DFT results

We ran SG4 on Pt$_5$Sn$_2$ (P4/mmm, tetragonal) and found that its conventional cell volume is 120.8 Å³ and its number of atoms in the cell is 7.
When BiSb$_3$Se$_4$Cl$_4$ (Cm, monoclinic) is calculated with MACE-MPA-0+D3(BJ) (machine-learned potential), the cell volume (24 atoms) is 697.2 Å³.
We ran GGA-PBEsol on Ir3Ni3Ge2Si (P-62m) and found that its volume of the conventional unit cell is 113.7 Å³ and its number of formula units Z is 1.
When chalcopyrite MgSiP$_2$ is calculated with LAK, the cell volume V is 336.3 Å³, the number of formula units Z is 4 and the volume per atom is 21.02 Å³.
We ran r2SCAN+U on Sr$_2$NiO$_3$Cl (P4/nmm, tetragonal) and found that its conventional cell volume is 215.6 Å³, its number of formula units Z is 2 and its volume per atom is 15.40 Å³.
When CsLiMoO$_4$ (R3, rhombohedral) is calculated with r2SCAN+U, the unit-cell volume (hexagonal axes) is 832.9 Å³, the number of atoms in the cell is 42 and the volume per atom is 19.83 Å³.
We ran PBE+D3(BJ) on TaSTe (P-6m2, hexagonal) and found that its volume of the unit cell (Z = 2) is 128.7 Å³.
We ran r2SCAN meta-GGA on NiAs-type BaO and found that its conventional cell volume is 82.07 Å³, its number of formula units Z is 2 and its volume per atom is 20.52 Å³.
When Ag$_3$CuIn$_8$ (C222, orthorhombic) is calculated with GGA-PBE, the cell volume (24 atoms) is 543.7 Å³ and the volume per atom is 22.65 Å³.
We ran vdW-DF-cx on InGa$_3$Se$_3$S (P3m1, trigonal) and found that its conventional cell volume is 199.8 Å³ and its number of formula units Z is 1.
When YPdZn2Al (Imm2) is calculated with GGA-PBEsol, the volume of the unit cell (10 atoms) is 177.9 Å³ and the volume per atom is 17.79 Å³.
When GePb$_4$C (Cm, monoclinic) is calculated with GGA-PBEsol, the unit cell volume (Z = 2) is 343.4 Å³.
We ran r2SCAN meta-GGA on ordered Mg$_{0.5}$Cd$_{0.5}$As$_2$ (P222$_1$, orthorhombic) and found that its unit cell volume (24 atoms) is 596.2 Å³.
When CuAu-I Ga$_{0.5}$Al$_{0.5}$As is calculated with DFT-LDA, the unit cell volume (4 atoms) is 88.92 Å³.
When RbNaMg2F6 (Pmc21) is calculated with r2SCAN meta-GGA, the unit cell volume is 252.0 Å³, the number of formula units Z is 2 and the volume per atom is 12.60 Å³.
When CuNiCo$_4$S$_8$ (F-43m, cubic) is calculated with MACE-MPA-0 (machine-learned potential), the cell volume is 835.7 Å³ and the number of atoms in the cell is 56.
We ran GGA-PBE on Mg6Cu16Si7-type Nb$_6$Ni$_{16}$Ge$_7$ and found that its unit cell volume is 1503 Å³, its number of formula units Z is 4 and its volume per atom is 12.96 Å³.
We ran AM05 on AgAuSn (R-3m, rhombohedral) and found that its volume of the conventional unit cell (hexagonal axes) is 378.0 Å³ and its number of atoms in the cell is 18.
We ran GGA-PBEsol on ordered Ba$_{0.5}$Sr$_{0.5}$Hf$_{0.5}$Ti$_{0.5}$O$_3$ (I-4, tetragonal) and found that its unit cell volume (20 atoms) is 261.6 Å³.
When fcc Ca (Fm-3m) is calculated with PBE+D3, the unit cell volume is 165.5 Å³ and the number of atoms in the cell is 4.
We ran r2SCAN meta-GGA on K$_2$AuP (Cmcm, orthorhombic) and found that its unit cell volume is 448.2 Å³ and its number of formula units Z is 4.
When CrRu$_6$Ga$_5$ (Immm, orthorhombic) is calculated with r2SCAN meta-GGA, the unit cell volume is 323.5 Å³ and the number of formula units Z is 2.
When K$_7$La$_5$H$_2$O$_{10}$ (C2/m, monoclinic) is calculated with r2SCAN meta-GGA, the volume of the conventional unit cell is 1812 Å³, the number of formula units Z is 4 and the volume per atom is 18.88 Å³.
We ran r2SCAN meta-GGA on SnSi$_5$ (P3m1, trigonal) and found that its unit-cell volume is 134.3 Å³, its number of atoms in the cell is 6 and its volume per atom is 22.38 Å³.
When Ru2O2(SO4) (Pnma) is calculated with r2SCAN+rVV10, the cell volume is 404.3 Å³ and the number of formula units Z is 4.
When HfZr$_2$SnS$_8$ (C2/m, monoclinic) is calculated with PET-OMAD-S (machine-learned potential), the conventional cell volume (Z = 2) is 543.9 Å³ and the volume per atom is 22.66 Å³.
We ran DFT-LDA on ordered GeTe$_{0.5}$Se$_{0.5}$ (P4/mmm, tetragonal) and found that its cell volume is 91.82 Å³ and its number of atoms in the cell is 4.
We ran r2SCAN+U on Li$_2$FeF$_4$ (I4/mmm, tetragonal) and found that its conventional cell volume is 144.8 Å³ and its number of atoms in the cell is 14.
When Au$_4$Si (I-42m, tetragonal) is calculated with vdW-DF3-opt1, the conventional cell volume is 179.0 Å³ and the number of formula units Z is 2.
When ScGa3O6 (Cm) is calculated with GGA-PBE, the unit-cell volume is 221.7 Å³, the number of formula units Z is 2 and the volume per atom is 11.09 Å³.
When Zn$_3$Hg$_3$Se$_5$Te (P3m1, trigonal) is calculated with AM05, the cell volume V is 321.2 Å³ and the number of atoms in the cell is 12.
We ran Stillinger-Weber (force field) on ordered HgSe$_{0.4}$Te$_{0.6}$ (Imm2, orthorhombic) and found that its volume of the conventional unit cell is 627.5 Å³ and its number of atoms in the cell is 20.